Simulation summary

Calculations on Rh3P3I5F (P31m) with rVV10 yield a unit cell volume (Z = 1) of 302.1 Å³.

With HSE06+D3, we obtain for TlAlTe2 (I-42d) a volume of the conventional unit cell of 527.4 Å³, a number of formula units Z of 4 and a volume per atom of 32.96 Å³.

With r²SCAN, we obtain for LaYO2 (P4mm) a unit-cell volume (Z = 1) of 94.96 Å³.

With MACE-MPA-0 (machine-learned potential), we obtain for GaCu2AuLu4 (R-3m) a unit cell volume (hexagonal axes) of 498.4 Å³ and a number of formula units Z of 3.